Calculations on electrons in LiH2PO4 (space group Pna21) with r2SCAN + spin-orbit coupling yield a Seebeck coefficient at 300 K (doping 1e+18 per cm³) of -418 μV/K, a Seebeck coefficient at 300 K (doping 1e+19 per cm³) of -226 μV/K and a Seebeck coefficient at 300 K (doping 1e+20 per cm³) of -75 μV/K.
Calculations on ordered Ge0.2Si0.8C (space group I-4m2, #119) with PET-OMAD-S (machine-learned potential) yield a bulk modulus of 206 GPa.
Calculations on Sn2SiS4 (space group Cm, #8) with r2SCAN+rVV10 yield a field gradient Vzz (Sn) of 6.44 ×10²¹ V/m², a field gradient's asymmetry (Sn) of 0.74, a field gradient Vzz (Si) of 1.83 ×10²¹ V/m² and a field gradient's asymmetry (Si) of 0.87.
With r2SCAN, we obtain for Ho2S3 (space group Pnma) (remark: 4f levels left out) an energy above hull of 14 meV/atom and a density of 6.69 g/cm³. When Ho2S3 (monoclinic, P21/m) is measured, the density is 5.92 g/cm³.
Calculations on Nb2V3Ni (space group P63/mmc, #194) with r2SCAN yield a mean Bader basin volume (Nb) of 16.3 Å³, a mean Bader basin volume (V) of 12.8 Å³ and a mean Bader basin volume (Ni) of 15.8 Å³.
With r2SCAN, we obtain for Ca3Ni2Sn3 (space group C2/m, #12) an elastic constant (C46) of -2.6 GPa.
With r2SCAN with HSE06 band edges, we obtain for Bi vacancy in Bi2SiO5 (space group Cmc21) (in the growth that favours it most) (remark: further charges may be stable) a formation energy with Fermi level at valence band top (charge +3) of 2.48 eV, a formation energy with Fermi level at valence band top (charge +2) of 2.56 eV, a formation energy with Fermi level at valence band top (charge +1) of 3.46 eV, a formation energy with Fermi level at valence band top (charge 0) of 4.77 eV, a formation energy with Fermi level at valence band top (charge -1) of 6.28 eV and a formation energy with Fermi level at valence band top (charge -2) of 7.41 eV.
Calculations on SnO2(101)/Li2PdO2(001) with r2SCAN+rVV10 yield a work of separation of 1.38 J/m², a shortest distance across of 1.81 Å and an interface dipole of 2.35 eV.
With r2SCAN+U, we obtain for the neutral Ni vacancy (V_Ni) in MgNi4O8 (space group R-3m, #166) (Wyckoff position 3b (0, 0, 0.5), in the Ni-rich limit) a change of net moment of 0.0 μB.
Calculations on NpBr2Cl3 (space group Imm2) with r2SCAN+rVV10 yield a sizes of spin moments (with spin-orbit coupling, Np) of 2.05 μB.
With HSE06, we obtain for the O vacancy (V_O) in La2Si2O7 (space group P1, #1) (1a site at (0.64, 0.04, 0.01)) a transition level above valence band (+2/0) of 3.64 eV, a transition level below conduction band (+2/0) of 2.52 eV, a transition level above valence band (0/-1) of 5.82 eV and a transition level below conduction band (0/-1) of 0.34 eV.
With r2SCAN, we obtain for Pd2Pt5Ga (space group Pbam, #55) a colour CIELAB (L*) of 86, a colour CIELAB (a*) of 0.00, a colour CIELAB (b*) of 4 and a colour CIELAB (C*) of 4.
With HSE06, we obtain for C17H12MnNO4 (space group P-1, #2) a calculated least direct gap of 3.35 eV and a calculated band gap with spin-orbit coupling of 3.34 eV.
Calculations on Fe8Al2Si (space group C2/m, #12) with r2SCAN + spin-orbit coupling yield a spin magnetisation of 1.73 T.
Calculations on BaMgPdZn2 (space group Imm2, #44) with r2SCAN yield an interband ε2 (0.5 eV) of 94, an interband ε2 (0.75 eV) of 66, an interband ε2 (1 eV) of 44, an interband ε2 (1.25 eV) of 30, an interband ε2 (1.5 eV) of 19 and an interband ε2 (2 eV) of 11.
With r2SCAN with HSE06 band edges, we obtain for the In2AsP(001)/Tl interface (remark: this method failed a lab check: a barrier's change between two contacts on one III–V crystal; this method failed a lab check: a barrier's change between two nitrides or other such compounds on Si or Ge) an electron barrier of 0.19 eV and a hole barrier of 0.56 eV.
With r2SCAN, we obtain for Ti2Pd2InSb (space group I-42d, #122) (absolute temperature 600 K) a frequency below which heat is carried in 100 nm grains (50%) of 63 cm-1 and a frequency below which heat is carried in 100 nm grains (90%) of 116 cm-1.
With r2SCAN, we obtain for LaBSe3 (space group Pna21, #33) a formation energy of -1.27 eV/atom.
Calculations on NaTlRuF6 (space group P312, #149) with r2SCAN shifted to the HSE06 gap yield a calculated onset above band gap of 0.08 eV, an onset of direct absorption at 10 per μm of 4.64 eV, a direct absorption at 589 nm of 0.00 per μm and an efficiency of an ideal solar cell 0.5 μm thick by direct absorption of 5.6 %.
With r2SCAN, we obtain for Y2Sc4Al3N3 (space group C2/c, #15) an electrons per atom (filled shells, Y 4d) of 1.8, a band centre from the Fermi level (filled shells, Y 4d) of -2.34 eV, an electrons per atom (filled shells, Sc 3d) of 1.6, a band centre from the Fermi level (filled shells, Sc 3d) of -2.48 eV, an electrons per atom (filled shells, Al 3p) of 2.5 and a band centre from the Fermi level (filled shells, Al 3p) of -2.31 eV.
Calculations on TiPt7Si2 (space group I4/mmm, #139) with r2SCAN yield a mean Bader basin volume (Ti) of 8.9 Å³, a mean Bader basin volume (Pt) of 18.4 Å³ and a mean Bader basin volume (Si) of 7.5 Å³.
Calculations on LaPdAg2 (space group Cmcm, #63) with r2SCAN yield an interband ε2 (0.5 eV) of 48, an interband ε2 (0.75 eV) of 38, an interband ε2 (1 eV) of 33, an interband ε2 (1.25 eV) of 26, an interband ε2 (1.5 eV) of 22 and an interband ε2 (2 eV) of 13.
With r2SCAN+U, we obtain for Ca3LaCr2Ti2O12 (space group P1, #1) a Neel temperature of 112 K, a mean field temperature of 169 K, a Curie Weiss temperature of 65 K, a magnon bandwidth of 75 meV, a fastest magnon speed of 8.9 km/s and a slowest magnon speed of 5.8 km/s.
With r2SCAN, we obtain for UGeH (space group Cmcm) a site moments (U) of 2.12 μB and a site moments (H) of 0.04 μB.